DFT results

We ran DFT (r2SCAN) on monoclinic Cu₂ZnSiSe₃S in Cm and found that its second-order elastic constant C44 is 44.0 GPa, its second-order elastic constant C55 is 45.8 GPa, its second-order elastic constant C66 is 21.0 GPa, its second-order elastic constant C15 is -0.4 GPa, its second-order elastic constant C25 is -0.5 GPa and its second-order elastic constant C35 is -0.7 GPa.
When Zn2In2S5 in R3m is calculated with r2SCAN+rVV10 and r2SCAN, the second-order elastic constant C11 is 109 GPa, the second-order elastic constant C12 is 49.0 GPa, the second-order elastic constant C13 is 39.9 GPa, the second-order elastic constant C33 is 94.9 GPa, the second-order elastic constant C44 is 17.2 GPa and the second-order elastic constant C14 is 0.3 GPa.
We ran DFT (r2SCAN) on monoclinic Eu₃NbO₆ in P2₁/c and found that its second-order elastic constant C11 is 219 GPa, its second-order elastic constant C12 is 119 GPa, its second-order elastic constant C13 is 88.0 GPa, its second-order elastic constant C22 is 232 GPa, its second-order elastic constant C23 is 87.1 GPa and its second-order elastic constant C33 is 215 GPa.
We ran DFT (r2SCAN) on orthorhombic BaNi₂Ge in Pmmn and found that its second-order elastic constant C44 is 10.3 GPa, its second-order elastic constant C55 is 12.6 GPa and its second-order elastic constant C66 is 43.5 GPa.
We ran DFT (r2SCAN) on La2ScMg5 in I4/mmm and found that its second-order elastic constant C11 is 75.8 GPa, its second-order elastic constant C12 is 0.4 GPa, its second-order elastic constant C13 is 34.9 GPa, its second-order elastic constant C33 is 53.0 GPa, its second-order elastic constant C44 is 39.6 GPa and its second-order elastic constant C66 is 4.9 GPa.
We ran DFT (r2SCAN) on LaZr9O20 in P1 and found that its second-order elastic constant C45 is -5.1 GPa, its second-order elastic constant C46 is -17.1 GPa and its second-order elastic constant C56 is -8.3 GPa.
When monoclinic La₈Au₂Zn in C2/m is calculated with DFT (r2SCAN), the second-order elastic constant C11 is 60.6 GPa, the second-order elastic constant C12 is 17.2 GPa, the second-order elastic constant C13 is 23.1 GPa, the second-order elastic constant C22 is 54.0 GPa, the second-order elastic constant C23 is 30.4 GPa and the second-order elastic constant C33 is 47.7 GPa.
We ran DFT (r2SCAN) on monoclinic Mg₂MnSc₃S₈ in C2/m and found that its second-order elastic constant C46 is 10.6 GPa.
When tetragonal ZrNbC₂ in P4/mmm is calculated with DFT (r2SCAN), the second-order elastic constant C11 is 518 GPa, the second-order elastic constant C12 is 164 GPa, the second-order elastic constant C13 is 119 GPa, the second-order elastic constant C33 is 584 GPa, the second-order elastic constant C44 is 181 GPa and the second-order elastic constant C66 is 223 GPa.
When orthorhombic CrAlGe in Fdd2 is calculated with DFT (r2SCAN), the second-order elastic constant C11 is 209 GPa, the second-order elastic constant C12 is 51.8 GPa, the second-order elastic constant C13 is 25.2 GPa, the second-order elastic constant C22 is 219 GPa, the second-order elastic constant C23 is 15.8 GPa and the second-order elastic constant C33 is 171 GPa.
We ran DFT (r2SCAN) on AgBiO2 in C2/m and found that its second-order elastic constant C44 is 10.5 GPa, its second-order elastic constant C55 is 13.3 GPa, its second-order elastic constant C66 is 5.1 GPa, its second-order elastic constant C15 is 10.7 GPa, its second-order elastic constant C25 is 5.0 GPa and its second-order elastic constant C35 is -1.7 GPa.
We ran DFT (r2SCAN) on orthorhombic CsNa₂BO₃ in Pmmn and found that its second-order elastic constant C11 is 138 GPa, its second-order elastic constant C12 is 22.3 GPa, its second-order elastic constant C13 is 17.4 GPa, its second-order elastic constant C22 is 93.8 GPa, its second-order elastic constant C23 is 31.6 GPa and its second-order elastic constant C33 is 113 GPa.
We ran DFT (r2SCAN) on hexagonal VPd₆Au₂ in P6̄2m and found that its second-order elastic constant C11 is 249 GPa, its second-order elastic constant C12 is 150 GPa, its second-order elastic constant C13 is 112 GPa, its second-order elastic constant C33 is 261 GPa and its second-order elastic constant C44 is 28.7 GPa.
We ran DFT (r2SCAN) on orthorhombic Au₂Ga in Cmc2₁ and found that its second-order elastic constant C11 is 122 GPa, its second-order elastic constant C12 is 101 GPa, its second-order elastic constant C13 is 109 GPa, its second-order elastic constant C22 is 175 GPa, its second-order elastic constant C23 is 114 GPa and its second-order elastic constant C33 is 203 GPa.
We ran DFT (r2SCAN) on hexagonal Hf₃Zr₃GaSb₂ in P6̄2m and found that its second-order elastic constant C11 is 223 GPa, its second-order elastic constant C12 is 84.7 GPa, its second-order elastic constant C13 is 84.5 GPa, its second-order elastic constant C33 is 167 GPa and its second-order elastic constant C44 is 76.3 GPa.
When tetragonal BaAg₂O₄ in I4₁/a is calculated with DFT (r2SCAN), the second-order elastic constant C11 is 120 GPa, the second-order elastic constant C12 is 61.9 GPa, the second-order elastic constant C13 is 81.4 GPa, the second-order elastic constant C33 is 239 GPa, the second-order elastic constant C44 is 32.3 GPa and the second-order elastic constant C66 is 24.5 GPa.
We ran r2SCAN+rVV10 on monoclinic C₅H₁₀Br₂O₂ in P2₁/c and found that its second-order elastic constant C11 is 37.7 GPa, its second-order elastic constant C12 is 7.0 GPa, its second-order elastic constant C13 is 9.7 GPa, its second-order elastic constant C22 is 18.2 GPa, its second-order elastic constant C23 is 10.9 GPa and its second-order elastic constant C33 is 19.7 GPa.
When monoclinic YTaO₄ in P2₁/c is calculated with DFT (r2SCAN), the second-order elastic constant C44 is 108 GPa, the second-order elastic constant C55 is 73.2 GPa, the second-order elastic constant C66 is 0.1 GPa, the second-order elastic constant C15 is 25.5 GPa, the second-order elastic constant C25 is 27.6 GPa and the second-order elastic constant C35 is -0.8 GPa.
We ran DFT (r2SCAN) on orthorhombic Y₂ZnSe in Cmcm and found that its second-order elastic constant C11 is 108 GPa, its second-order elastic constant C12 is 33.4 GPa, its second-order elastic constant C13 is 71.9 GPa, its second-order elastic constant C22 is 160 GPa, its second-order elastic constant C23 is 35.5 GPa and its second-order elastic constant C33 is 118 GPa.
We ran DFT (r2SCAN) on monoclinic PbCdOCl₂ in P2₁/c and found that its second-order elastic constant C11 is 57.2 GPa, its second-order elastic constant C12 is 21.5 GPa, its second-order elastic constant C13 is 22.2 GPa, its second-order elastic constant C22 is 41.0 GPa, its second-order elastic constant C23 is 14.2 GPa and its second-order elastic constant C33 is 69.1 GPa.
We ran r2SCAN+U on triclinic NbV₂O₆ in P1 and found that its second-order elastic constant C44 is 91.0 GPa, its second-order elastic constant C55 is 79.5 GPa, its second-order elastic constant C66 is 48.7 GPa, its second-order elastic constant C14 is 11.3 GPa, its second-order elastic constant C15 is 14.1 GPa and its second-order elastic constant C16 is -2.1 GPa.
We ran DFT (r2SCAN) on orthorhombic CrNi₆Rh in Fmmm and found that its second-order elastic constant C11 is 353 GPa, its second-order elastic constant C12 is 159 GPa, its second-order elastic constant C13 is 81.7 GPa, its second-order elastic constant C22 is 289 GPa, its second-order elastic constant C23 is 166 GPa and its second-order elastic constant C33 is 338 GPa.
We ran DFT (r2SCAN) on Nb6FePt in Pm-3 and found that its second-order elastic constant C11 is 382 GPa, its second-order elastic constant C12 is 104 GPa and its second-order elastic constant C44 is 70.9 GPa.
We ran DFT (r2SCAN) on monoclinic CoV₂S₄ in C2/m and found that its second-order elastic constant C11 is 140 GPa, its second-order elastic constant C12 is 30.2 GPa, its second-order elastic constant C13 is 43.3 GPa, its second-order elastic constant C22 is 169 GPa, its second-order elastic constant C23 is 58.2 GPa and its second-order elastic constant C33 is 159 GPa.
When TbPtSi in Pnma is calculated with DFT (r2SCAN), the second-order elastic constant C44 is 90.6 GPa, the second-order elastic constant C55 is 73.8 GPa and the second-order elastic constant C66 is 55.6 GPa.
We ran DFT (r2SCAN) on monoclinic Ca₃Cu₂Ge₄ in C2/m and found that its second-order elastic constant C11 is 106 GPa, its second-order elastic constant C12 is 54.6 GPa, its second-order elastic constant C13 is 37.7 GPa, its second-order elastic constant C22 is 137 GPa, its second-order elastic constant C23 is 26.4 GPa and its second-order elastic constant C33 is 115 GPa.
When tetragonal TbPO₄ in I4₁/amd is calculated with DFT (r2SCAN), the second-order elastic constant C11 is 288 GPa, the second-order elastic constant C12 is 31.2 GPa, the second-order elastic constant C13 is 102 GPa, the second-order elastic constant C33 is 381 GPa, the second-order elastic constant C44 is 75.1 GPa and the second-order elastic constant C66 is 16.6 GPa.
When Tl3AgTe2 in P21/c is calculated with r2SCAN+rVV10, the second-order elastic constant C11 is 49.3 GPa, the second-order elastic constant C12 is 19.7 GPa, the second-order elastic constant C13 is 26.3 GPa, the second-order elastic constant C22 is 36.4 GPa, the second-order elastic constant C23 is 21.9 GPa and the second-order elastic constant C33 is 55.5 GPa.
When monoclinic C₁₁H₁₅NO₂ in P2₁ is calculated with r2SCAN+rVV10, the second-order elastic constant C44 is 9.9 GPa, the second-order elastic constant C55 is 5.7 GPa, the second-order elastic constant C66 is 3.0 GPa, the second-order elastic constant C15 is 2.6 GPa, the second-order elastic constant C25 is 1.5 GPa and the second-order elastic constant C35 is -3.0 GPa.
We ran DFT (r2SCAN) on monoclinic La₃Os₂O₁₀ in C2/m and found that its second-order elastic constant C44 is 62.3 GPa, its second-order elastic constant C55 is 77.8 GPa, its second-order elastic constant C66 is 58.3 GPa, its second-order elastic constant C15 is -16.0 GPa, its second-order elastic constant C25 is -1.3 GPa and its second-order elastic constant C35 is 3.5 GPa.
We ran DFT (r2SCAN) on tetragonal Ca₅Mg in P4/mmm and found that its second-order elastic constant C11 is 35.0 GPa, its second-order elastic constant C12 is 7.7 GPa, its second-order elastic constant C13 is 18.3 GPa, its second-order elastic constant C33 is 21.6 GPa, its second-order elastic constant C44 is 19.6 GPa and its second-order elastic constant C66 is 13.0 GPa.
When monoclinic Sr₃CaSn₄O₁₂ in Pm is calculated with DFT (r2SCAN), the second-order elastic constant C46 is -1.0 GPa.